Calculated properties

SevenNet-0 (machine-learned potential) gives In2NP in P3m1 a cell volume (Z = 1) of 83.71 Å³. GGA-PBE predicts that L12 lanthanum tristannide in Pm-3m has a unit cell volume (4 atoms) of 111.6 Å³. GGA-PBEsol predicts that WMoSi2C4 in P3m1 has a volume of the unit cell (8 atoms) of 91.02 Å³. r²SCAN gives SnAg4In3 in P-6m2 a volume of the unit cell of 171.9 Å³ and a number of formula units Z of 1. r²SCAN gives Cs2PbGe in P-42c a unit cell volume of 2948 Å³, a number of atoms in the cell of 64 and a volume per atom of 46.07 Å³. rVV10 predicts that ScSb3STe5 in Pm has a unit cell volume of 320.0 Å³ and a number of formula units Z of 1. r²SCAN predicts that Pr2HfS5 in Pnma has a unit cell volume of 695.4 Å³, a number of formula units Z of 4 and a volume per atom of 21.73 Å³. GGA-PBEsol predicts that SrMg2P2O8 in P-3 has a cell volume of 186.0 Å³, a number of atoms in the cell of 13 and a volume per atom of 14.30 Å³.